Simulation summary

## TiVAs₂ (space group P3̄m1)
r²SCAN results
V–As nearest-neighbor distance: 2.58 Å
Ti–As nearest-neighbor distance: 2.59 Å

## YPO4·2H2O (space group C2/c)
r2SCAN+rVV10 results
principal component of the electric field gradient at the yttrium site: -2.85 ×10²¹ V/m²
(Vxx − Vyy)/Vzz at the Y site: 0.95
principal component of the electric field gradient at the phosphorus site: -1.04 ×10²¹ V/m²
(Vxx − Vyy)/Vzz at the P site: 0.62

## ordered NbSe₀.₅S₁.₅ (space group R3̄m)
r2SCAN+rVV10 results
ρλ along the worst axis: 150 ×10⁻¹⁶ Ω m²

## GaAl₂Te₃ (space group C2/m)
HSE06 + spin-orbit coupling results
intrinsic S at 900 K: -250 uV/K

## NbNiPt (space group C2/c), +4.5% biaxial strain parallel to (001), zero out-of-plane strain
r²SCAN results
average distance from each atom to its closest neighbor: 2.758 Å
d_min(Pt–first shell): 2.765 Å
largest Pt–ligand distance in the first coordination shell: 2.893 Å

## a-Hf₀.₄₆La₀.₃₉Ta₀.₁₅O₁.₈₈
r2SCAN+rVV10 results
remark: a learned potential made the glass; this method failed its lab check; its conductivities tend to be low
Allen–Feldman thermal conductivity κAF at 300 K: 0.742 W m-1 K-1
coefficient of thermal diffusivity at 300 K: 0.321 mm²/s

## Cs2Al2P2S (space group C2/m), -2% biaxial strain in the (001) plane
HSE12s+SOC results
softest optical mode frequency at q = 0 (negative if unstable): 50.03 1/cm

## Rb₂LiPO₄ (space group Cmc2₁), n-type conduction
HSE06 + spin-orbit coupling results
peak thermoelectric power factor per relaxation time at 300 K: 2.8 ×10¹⁰ W/(m K² s)
peak thermoelectric power factor per relaxation time at 600 K: 7.9 ×10¹⁰ W/(m K² s)
peak thermoelectric power factor per relaxation time at 900 K: 14 ×10¹⁰ W/(m K² s)